{"compound": "amorphous hafnium tantalum oxide (Ta/(Hf+Ta) = 0.41)", "method": "r2SCAN+rVV10", "remark": "a learned potential made the glass; this method failed its lab check; its conductivities tend to be low", "diffuson thermal conductivity (Allen-Feldman) at 300 K [W/mK]": 0.761, "thermal diffusivity at 300 K [mm²/s]": 0.316}